First-principles data

1. NbAu<sub>5</sub> (No. 65): PBEsol (remark: without LO-TO splitting) highest zone-center phonon 171 cm-1
2. PbMg2S2Se (Cmc21): r2SCAN (remark: without LO-TO splitting) highest zone-center phonon 362 cm-1